Calculated properties

We ran DFT (PBEsol) on hexagonal AlScN2 (space group P-6m2) and found that its volume of the unit cell is 46.39 Å³ and its number of formula units Z is 1.
When tetragonal Ru3Nb2La (space group P4/mmm) is calculated with DFT (PBEsol), the volume of the unit cell (6 atoms) is 104.9 Å³ and the volume per atom is 17.48 Å³.
When orthorhombic In2Y3N5 (space group Immm) is calculated with MACE-MPA-0 (machine-learned potential), the volume of the unit cell (Z = 2) is 281.8 Å³ and the volume per atom is 14.09 Å³.
When rhombohedral AuCa2O2Cl (space group R-3m) is calculated with DFT (PBEsol), the volume of the unit cell (hexagonal axes, 18 atoms) is 332.3 Å³ and the volume per atom is 18.46 Å³.